{"formula": "CdMg₄Te₅", "sg": "P3m1, no. 156", "xc": "r2SCAN + spin-orbit coupling", "undoped conductivity over relaxation time (900 K) [×10¹⁸ per Ω m s]": 1.6e-05}
{"formula": "AsTeS2", "sg": "P1", "xc": "HSE06 + spin-orbit coupling", "undoped conductivity over relaxation time (900 K) [×10¹⁸ per Ω m s]": 0.0017}
{"formula": "LaSe₂ (lanthanum diselenide)", "sg": "P4/nmm, no. 129", "xc": "r2SCAN + spin-orbit coupling", "remark": "The undoped crystal's own electrons and holes change the coefficient by 10 μV/K or more up to 10²⁰ per cm³ at 300 K, up to 10²¹ at 600 K and up to 10²¹ at 900 K, and the second set's often at heavier doping and lower temperature too. Those values hang on the overlap, and on giving electrons and holes the same relaxation time. r2SCAN can close a real gap", "undoped conductivity over relaxation time (a, 300 K) [×10¹⁸ per Ω m s]": 730, "undoped conductivity over relaxation time (a, 600 K) [×10¹⁸ per Ω m s]": 730, "undoped conductivity over relaxation time (a, 900 K) [×10¹⁸ per Ω m s]": 730}
{"formula": "ZnAg₂GeSe₄", "sg": "I4̄, no. 82", "xc": "HSE06 + spin-orbit coupling", "undoped conductivity over relaxation time (a, 900 K) [×10¹⁸ per Ω m s]": 0.0024, "undoped conductivity over relaxation time (c, 900 K) [×10¹⁸ per Ω m s]": 0.0025}
{"formula": "BeHgTe₂", "sg": "Cm, no. 8", "xc": "r2SCAN + spin-orbit coupling", "remark": "The undoped crystal's own electrons and holes change the coefficient by 10 μV/K or more up to 10¹⁸ per cm³ at 900 K, and the second set's often at heavier doping and lower temperature too. Those values hang on the gap, and on giving electrons and holes the same relaxation time. r2SCAN usually makes a gap too narrow. HSE06 gives these bands a gap of 1.37 eV", "undoped conductivity over relaxation time (best conducting, 600 K) [×10¹⁸ per Ω m s]": 0.00045, "undoped conductivity over relaxation time (best conducting, 900 K) [×10¹⁸ per Ω m s]": 0.022, "undoped conductivity over relaxation time (second, 600 K) [×10¹⁸ per Ω m s]": 0.00038, "undoped conductivity over relaxation time (second, 900 K) [×10¹⁸ per Ω m s]": 0.020, "undoped conductivity over relaxation time (third, 600 K) [×10¹⁸ per Ω m s]": 9.5e-05, "undoped conductivity over relaxation time (third, 900 K) [×10¹⁸ per Ω m s]": 0.0048}
{"formula": "MgBa₃Ge₂", "sg": "Ibam, no. 72", "xc": "HSE06 + spin-orbit coupling", "undoped conductivity over relaxation time (c, 300 K) [×10¹⁸ per Ω m s]": 0.00026, "undoped conductivity over relaxation time (c, 600 K) [×10¹⁸ per Ω m s]": 0.080, "undoped conductivity over relaxation time (c, 900 K) [×10¹⁸ per Ω m s]": 0.66}
{"formula": "NbNaS₂", "sg": "P6₃/mmc, no. 194", "xc": "HSE06 + spin-orbit coupling", "undoped conductivity over relaxation time (a, 600 K) [×10¹⁸ per Ω m s]": 0.00013, "undoped conductivity over relaxation time (a, 900 K) [×10¹⁸ per Ω m s]": 0.0094, "undoped conductivity over relaxation time (c, 600 K) [×10¹⁸ per Ω m s]": 0.00020, "undoped conductivity over relaxation time (c, 900 K) [×10¹⁸ per Ω m s]": 0.013}
{"formula": "W7MoSe16", "sg": "P-6m2", "xc": "r2SCAN + spin-orbit coupling", "remark": "The undoped crystal's own electrons and holes change the coefficient by 10 μV/K or more up to 10¹⁸ per cm³ at 900 K, and the second set's often at heavier doping and lower temperature too. Those values hang on the gap, and on giving electrons and holes the same relaxation time. r2SCAN usually makes a gap too narrow. HSE06 gives these bands a gap of 1.40 eV", "undoped conductivity over relaxation time (a, 600 K) [×10¹⁸ per Ω m s]": 0.00032, "undoped conductivity over relaxation time (a, 900 K) [×10¹⁸ per Ω m s]": 0.020, "undoped conductivity over relaxation time (c, 600 K) [×10¹⁸ per Ω m s]": 0.00027, "undoped conductivity over relaxation time (c, 900 K) [×10¹⁸ per Ω m s]": 0.013}
{"formula": "WMoSeS3", "sg": "P3m1", "xc": "HSE06 + spin-orbit coupling", "undoped conductivity over relaxation time (600 K) [×10¹⁸ per Ω m s]": 0.00014, "undoped conductivity over relaxation time (900 K) [×10¹⁸ per Ω m s]": 0.0074}
{"formula": "Ag₂GeTe₃", "sg": "Cmc2₁, no. 36", "xc": "r2SCAN + spin-orbit coupling", "remark": "The undoped crystal's own electrons and holes change the coefficient by 10 μV/K or more up to 10¹⁸ per cm³ at 300 K, up to 10¹⁹ at 600 K and up to 10²⁰ at 900 K, and the second set's often at heavier doping and lower temperature too. Those values, of which some even have their sign reversed, hang on the gap, and on giving electrons and holes the same relaxation time. r2SCAN usually makes a gap too narrow. HSE06 gives these bands a gap of 0.44 eV", "undoped conductivity over relaxation time (c, 300 K) [×10¹⁸ per Ω m s]": 0.12, "undoped conductivity over relaxation time (c, 600 K) [×10¹⁸ per Ω m s]": 0.89, "undoped conductivity over relaxation time (c, 900 K) [×10¹⁸ per Ω m s]": 2.7}
{"formula": "SnCdCa", "sg": "P6̄2m, no. 189", "xc": "r2SCAN + spin-orbit coupling", "remark": "The undoped crystal's own electrons and holes change the coefficient by 10 μV/K or more up to 10²⁰ per cm³ at 300 K, up to 10²⁰ at 600 K and up to 10²⁰ at 900 K, and the second set's often at heavier doping and lower temperature too. Those values, of which some even have their sign reversed, hang on the overlap, and on giving electrons and holes the same relaxation time. r2SCAN can close a real gap. HSE06 gives these bands no gap", "undoped conductivity over relaxation time (a, 300 K) [×10¹⁸ per Ω m s]": 36, "undoped conductivity over relaxation time (a, 600 K) [×10¹⁸ per Ω m s]": 39, "undoped conductivity over relaxation time (a, 900 K) [×10¹⁸ per Ω m s]": 44, "undoped conductivity over relaxation time (c, 300 K) [×10¹⁸ per Ω m s]": 28, "undoped conductivity over relaxation time (c, 600 K) [×10¹⁸ per Ω m s]": 33, "undoped conductivity over relaxation time (c, 900 K) [×10¹⁸ per Ω m s]": 40}